1. O'3-sodium nickel oxide [C2/m, no. 12]: rev-vdW-DF2 volume of the unit cell (Z = 2) 79.84 Å³, volume per atom 9.980 Å³
2. LT-lithium cobalt oxide: DFT-r2SCAN volume of the unit cell (64 atoms) 506.2 Å³
3. zinc indium telluride (ZnIn2Te4) [R3m, no. 160]: r2SCAN+rVV10 volume of the unit cell (hexagonal axes) 677.0 Å³, number of formula units Z 3
4. tungsten(III) chloride (WCl3) [Pm-3m, no. 221]: WC volume of the unit cell (Z = 1) 105.3 Å³
5. Pb5HgSSe5 [R3, no. 146]: DFT-PBEsol volume of the unit cell (hexagonal axes, Z = 3) 1195 Å³
6. beta-brass (ZnCu): PW91 volume of the unit cell 25.62 Å³, number of formula units Z 1
7. Na3TiV2O6 [C2/m, no. 12]: r2SCAN+U volume of the unit cell (24 atoms) 253.2 Å³
8. Hf3Ti4N7 [C2/m, no. 12]: DFT-r2SCAN volume of the unit cell 293.9 Å³, number of atoms in the cell 28
9. Rb2VF4 [I4/mmm, no. 139]: r2SCAN+U volume of the unit cell (Z = 2) 241.2 Å³
10. ScIn2Al3N6 [P3m1, no. 156]: MACE-MPA-0 (machine-learned potential) volume of the unit cell (12 atoms) 156.2 Å³
11. Cs2RbKH4 [P4/mmm, no. 123]: DFT-r2SCAN volume of the unit cell 233.9 Å³, number of formula units Z 1
12. Hg2TeSe [P-4m2, no. 115]: DFT-PBEsol volume of the unit cell 126.5 Å³, number of formula units Z 1
13. CaMg12Zn5 [Immm]: DFT-r2SCAN volume of the unit cell (36 atoms) 765.7 Å³
14. LaRuP [P4/nmm, no. 129]: DFT-PBE volume of the unit cell (6 atoms) 133.1 Å³
15. BaAg2F8 [I422]: DFT-r2SCAN volume of the unit cell 387.9 Å³, number of formula units Z 2
16. TaNb2Co6Cu3 [Immm, no. 71]: DFT-r2SCAN volume of the unit cell 291.9 Å³, number of formula units Z 2